First-principles data

GeV3OS4 (P-1)
functional: r2SCAN+rVV10
cell volume: 1197 Å³
number of atoms in the cell: 72
volume per atom: 16.62 Å³

F<sub>10</sub>HfSn<sub>3</sub> (Pmmm, orthorhombic)
functional: DFT-PBE
cell volume: 196.3 Å³
number of atoms in the cell: 14